Computed values

With r2SCAN with HSE06 band edges, we obtain for B on Si's site in 27R-SiC (R3m) (site 3a at 0 0 0.44) (remark: further charges may be stable) a number of unpaired spins in charge state 0 of 1 and a number of unpaired spins in charge state -1 of 0.00.
With r2SCAN and HSE06, we obtain for AgMgF6 (P-1) a strongest infrared line wavenumber of 500 cm^-1, an absolute infrared intensity of the most intense band of 734 km/mol, a sum of IR intensities of 2237 km/mol and a highest infrared-active longitudinal optical mode frequency of 640 cm^-1.
With r²SCAN, we obtain for Ca3Al2Ge4 (C2/m) an optical reflectivity R at 450 nm of 45 %, an optical reflectivity R at 550 nm of 40 %, an optical reflectivity R at 633 nm of 42 % and an optical reflectivity R at 650 nm of 41 %.
Calculations on AgZnVS4 (I-4) with PET-OMAD-S (machine-learned potential) yield a compression modulus of 30 GPa.
Calculations on Ti4GaGe (P4/mmm) with HSE yield an average DOS within approximately ±0.2 eV of the Fermi level of 0.273 states/eV per atom.
With r2SCAN+rVV10, we obtain for K3CuS2 (R-3c) a distance to the convex hull of 0.0 meV atom⁻¹, an atomization energy per atom of 3.26 eV/atom and a density of 2.28 g cm⁻³.
With r²SCAN, we obtain for Y3Mg3Au2Al (P-62m) a plasma frequency of 3.81 eV, an RMS Fermi velocity of 4.27 ×10⁵ m/s, a ρλ of 16.1 ×10⁻¹⁶ Ω m², a plasma frequency along the direction where it is lowest of 2.96 eV, a maximum Drude plasma frequency of 5.10 eV and a ρλ product along the best axis of 10.2 ×10⁻¹⁶ Ω m².
Calculations on Li4MnGeO6 (C2) with r2SCAN+U yield a distance to the convex hull of 1 meV atom⁻¹ and a density of 4.18 g cm⁻³.